Calculated properties

BLYP gives Cs₂Li₂SSe (P4mm) a volume of the unit cell of 179.6 Å³, a number of formula units Z of 1 and a volume per atom of 29.93 Å³. r²SCAN predicts that ScMg2In (Cmcm) has a conventional cell volume (16 atoms) of 349.8 Å³. LDA gives GeSnO₂ (P4mm) a unit-cell volume of 60.58 Å³, a number of atoms in the cell of 4 and a volume per atom of 15.14 Å³. PET-OMAD-S (machine-learned potential) predicts that CuIn₃Sb₂Se₂ (P4̄m2) has a unit cell volume (8 atoms) of 231.9 Å³. EAM (force field) predicts that WMo₆ (C2/m) has a unit-cell volume (Z = 2) of 219.8 Å³ and a volume per atom of 15.70 Å³. r²SCAN+U predicts that Sr₄V₄O₁₁ (Pm) has a volume of the conventional unit cell of 236.4 Å³ and a number of atoms in the cell of 19. PET-MAD-S 1.6 (machine-learned potential) predicts that Pb₃SSe₂ (I4/mmm) has a unit cell volume (Z = 2) of 343.5 Å³. PBEsol predicts that Ag2CdSiTe4 (Aem2) (remark: doubtful: it relaxed to a cell whose proportions differ from the given one's by over 8%) has a volume of the conventional unit cell (32 atoms) of 983.6 Å³ and a volume per atom of 30.74 Å³.